Computed values

Compound  Symmetry  Method  Remark  Result
V7Ru  I4/mmm  r²SCAN+rVV10  -  volume of the conventional unit cell (16 atoms) 208.9 Å³; volume per atom 13.05 Å³
lanthanum antimonide LaSb  P4/mmm, #123  SCAN  -  cell volume 60.00 Å³; number of atoms in the cell 2; volume per atom 30.00 Å³
M-TaErO4  -  DFT-r2SCAN  -  cell volume 287.0 Å³; number of formula units Z 4
calcium niobium oxide Ca2NbO4  Pbca, #61  DFT-r2SCAN  -  volume of the unit cell 375.5 Å³; number of formula units Z 4
lithium strontium phosphide LiSrP  P-6m2, #187  rSCAN  -  volume of the unit cell 67.55 Å³; number of atoms in the cell 3
L10 PtCo  -  DFT-PBEsol  -  volume of the unit cell 25.82 Å³; number of atoms in the cell 2
Ag-Pt-Pd compound AgPtPd2  P4/mmm, #123  DFT-r2SCAN  -  volume of the conventional unit cell (Z = 1) 61.98 Å³
barium silver gold fluoride BaAgAuF6  C2, #5  DFT-r2SCAN  -  unit cell volume 310.9 Å³; number of formula units Z 2
ZnCoVTi2Si  P-4m2, #115  DFT-r2SCAN  -  conventional cell volume 982.8 Å³; number of atoms in the cell 72
holmium scandium tantalum oxide Ho2ScTaO7  Imma, #74  DFT-r2SCAN  -  cell volume V 547.4 Å³; number of formula units Z 4
ZnSO4  I-4, #82  PBEsol+D3(BJ)  doubtful: it relaxed to a cell whose proportions differ from the given one's by over 8%  unit cell volume 157.3 Å³; number of atoms in the cell 12
ordered SnS0.25Se0.5Te0.25  P4/mmm, #123  DFT-PBEsol  -  unit-cell volume (8 atoms) 215.8 Å³